With PBEsol, we obtain for the beryllium zinc selenide BeZn3Se4 (I-42m) a lowest optical-branch frequency at the BZ center (negative for an imaginary mode) of 73.39 cm^-1, an average κL at room temperature of 14.61 W/m-K, a lattice thermal conductivity κ⊥ (normal to c) at room temperature of 14.99 W/m-K, a c-axis lattice thermal conductivity at room temperature of 13.83 W/m-K and a mean phonon thermal conductivity κph at room temperature, excluding phonon-isotope scattering of 15.55 W/m-K.

Calculations on KTlGeS3 (C2/m) with r2SCAN+SOC yield a valence-band spin splitting Δv of 0.00 meV, a valence-band spin-splitting strength αv of 0.00 eV Å, a conduction-band spin splitting of 0.00 meV and a conduction-band spin-splitting coefficient α of 0.00 eV Å.

With r2SCAN+rVV10, we obtain for NaCl-type HgPo(110) covered by Mn5Si3-type Y5Si3(10-10) a work of separation per unit area of 2.40 J m-2, a minimum atom–atom distance between film and substrate of 2.87 Å and a contact potential difference Φ(film) − Φ(substrate) of -1.25 eV.

With r²SCAN, we obtain for LiYMo2O8 (P-1) a principal component of the electric field gradient at the lithium site of 0.102 ×10²¹ V/m², an EFG asymmetry parameter η at the Li site of 0.77, an abs(CQ) for Li of 0.099 MHz, a highest nuclear quadrupole resonance frequency of lithium of 0.054 MHz, a principal component of the electric field gradient at the yttrium site of -1.98 ×10²¹ V/m² and an EFG asymmetry parameter η at the Y site of 0.68.

With LDA, we obtain for rocksalt CsBr a Hill-averaged Poisson ratio of 0.327, an aggregate compressional wave velocity VP of 2.488 km s⁻¹, a vt (polycrystal) of 1.261 km s⁻¹ and a θD from elastic constants of 119.6 K. As measured, CsBr (CsCl structure, Pm-3m) has a transverse speed of sound of 1.393 km/s (polycrystal, derived from elastic constants and density, VRH average). As measured, CsBr (CsCl type, Pm-3m) has a Poisson's ratio of 0.263 (single crystal, 286 K, Hill average of single-crystal constants, ultrasonic pulse) and a longitudinal speed of sound of 2.491 km/s (single crystal, 286 K, Hill average of single-crystal constants, ultrasonic pulse). As measured, CsBr (Pm-3m) has a Debye temperature of 125 K.

Calculations on the (101) surface of Mn-Al compound MnAl3 (I4/mmm) (a half layer of Al termination above Al and Mn) with r²SCAN yield a magnetic moment within the atomic spheres of the uppermost Mn atoms of 3.17 Bohr magnetons.

Calculations on CB electrons in AuSbO3 (C2/m) with HSE06+SOC yield a thermoelectric power at 900 K and a carrier density of 1e+18 cm⁻³ of -158 μV/K, a thermoelectric power at 900 K and a carrier density of 1e+19 cm⁻³ of -274 μV/K and a thermoelectric power at 900 K and a carrier density of 1e+20 cm⁻³ of -155 μV/K.

Calculations on a neutral P-on-N antisite (site 1 of 2) in Al5N4P (I-4m2) (50-atom cell) with PBEsol yield a DOS within ~0.4 eV of EF of 0.076 states/eV per atom.

Calculations on HfZr3Sb2P2 (P3m1) with PET-OMAD-S (machine-learned potential) (remark: without LO-TO splitting) yield a highest phonon wavenumber at q = 0 (without LO–TO splitting) of 382 cm^-1.

With PBEsol, we obtain for Sc4C2STe (Amm2) an atomic volume of 16.2 Å³/atom.

With r2SCAN with HSE06 band edges, we obtain for Be vacancy in Be2Ge2AsP3 (C2) (in the growth that favours it most) a formation energy (charge +2, Fermi level at VBM) of 1.91 eV, a formation energy (charge +1, Fermi level at VBM) of 2.14 eV, a formation energy (charge 0, Fermi level at VBM) of 2.58 eV, a formation energy (charge -1, Fermi level at VBM) of 3.21 eV and a formation energy (charge -2, Fermi level at VBM) of 3.88 eV.

With r²SCAN, we obtain for RbNa2B6O10Cl (P2_12_12_1) a CBM effective mass of 0.56 m0.

With r2SCAN+rVV10, we obtain for amorphous Ga24Se76 (remark: a learned potential made the glass; its conductivities tend to be high) a 300 K min. thermal conductivity (Cahill-Pohl) of 0.29 W/m-K, a Cahill-Pohl minimum thermal conductivity at high temperature of 0.30 W/m-K, a longitudinal elastic wave speed of 2.36 km s⁻¹ and a shear wave velocity of 1.31 km s⁻¹.

Calculations on Na2SnGeI3Br3 (101) (P2_1/m) with r2SCAN+rVV10 yield a γ_surf of 0.15 J m-2.

Calculations on the Zr-Ag-Au-Zn compound Zr2AgAuZn4 (Amm2) with r²SCAN yield a formation energy from the elements of -0.31 eV atom⁻¹.

Calculations on CsSc5Hf2Te12 (P-3) with r2SCAN+rVV10 yield a formation energy from the elements of -1.30 eV atom⁻¹.

With Boltzmann equation in the hybrid HSE06, with Mg's mass set to 176, we obtain for MgZn3O4 (P-43m) (temperature: 300, mass of: Mg, mass: 176.0) an average lattice thermal conductivity at room temperature from the Boltzmann transport equation (HSE06, mass of one element changed) of 32.31 W/m-K, a largest principal value of the HSE06 BTE lattice thermal conductivity tensor at room temperature after mass substitution on one element of 32.31 W/m-K, a phonon thermal conductivity κph in the lowest-κ direction at room temperature, from the Boltzmann equation with the HSE06 hybrid functional and a modified mass for one element of 32.31 W/m-K, a HSE06 BTE anisotropy factor of κ_lat (max/min over directions) at room temperature with the mass of one atomic species changed of 1.00, a HSE06-BTE mean phonon thermal conductivity κph at room temperature with no isotope disorder and the mass of one element substituted of 37.99 W/m-K and a mean relative phonon linewidth at room temperature (BTE, HSE06, one element's mass changed) of 0.68 %.

With r²SCAN, we obtain for Sm3NbO4S3 (Pna2_1) (remark: 4f levels left out) a theoretical minimum direct energy gap of 2.77 eV.

Calculations on RaAl2(CO3)2(OH)4·3H2O (P-1) with r2SCAN+rVV10 yield a formation energy from the elements of -1.79 eV atom⁻¹.

Calculations on Ba3Y2Cu2PtO10 (C2/m) with r²SCAN yield a ΔE_hull of 0.0 meV per atom, a cohesive energy of 5.54 eV atom⁻¹, a ρ_calc of 6.88 g cm⁻³ and a ΔEf with SOC of -2.417 eV atom⁻¹.

With rev-vdW-DF2, we obtain for the manganese palladium platinum oxide MnPdPtO6 (P-31c) (spins ferromagnetic) a magnetization M of 0.33 μ_B/atom.

Calculations on Rb3CmAt6 (C2) with r2SCAN+rVV10 yield an atomic volume of 54.3 Å³/atom.

Calculations on the strontium lanthanum iron oxide Sr2LaFe2O7 (Cmme) with PBEsol+DMFT at 600 K yield a relative change in resistivity for a tenfold reduction in the assumed scattering rate of 4 %, a paramagnetic DMFT electronic thermal conductivity at 600 K of 1.3 W/m-K and a paramagnetic-state power factor at 600 K from dynamical mean-field theory of 0.0 μW/(cm K²).

With r2SCAN+rVV10 with HSE06 band edges, we obtain for a silicon substitutional on gallium (SiGa) in CdGa4Sb4Se (R3m) (site 3a at 0 0 0.6) a (+1/0) CTL above the VBM of 0.79 eV and a (+1/0) CTL below the CBM of 0.01 eV.

With r²SCAN, we obtain for amorphous H48Si30C17N5 at 2.214 g/cm³ (remark: a learned potential made the glass) an ε(0) of 7.64.

With MACE-MPA-0 (machine-learned potential), we obtain for KNaS (P63/mmc) a lowest optical-branch frequency at the BZ center (negative for an imaginary mode) of 31.23 cm^-1.

Calculations on RaTeO3 (P2_1/m) with r²SCAN yield a shortest Te–O distance of 1.87 Å and a shortest Ra–O distance of 2.84 Å.

Calculations on the Ti-Ni-Ga-Al compound Ti2Ni4GaAl (P-3m1) with r²SCAN yield an avg. Im ε_inter for λ from 800 to 2500 nm of 21.

With r²SCAN, we obtain for the (21-1) surface of tantalum osmium silicide Ta11OsSi24 (C2) a γ_surf of 1.99 J m-2.

With HSE06, we obtain for InO (I4/mmm) (+1% biaxial strain in the (001) plane) a theoretical smallest valence-to-conduction band gap at the same k-point of 1.464 eV.

Calculations on an yttrium–aluminum defect pair (YZr–AlZr) in hafnium zirconium oxide HfZrO4 (Pc) (an ordered alloy) with HSE06 (remark: the host may rearrange around Al_Zr–Y_Zr(+1); shallow levels aren't counted) yield a highest stable charge state of 1 e.

Calculations on MgTi6S12 (C2/m) with r²SCAN yield a wavelength at the reflectance minimum of 410 nm and a reflectivity at the bottom of the spectral dip of 22 %.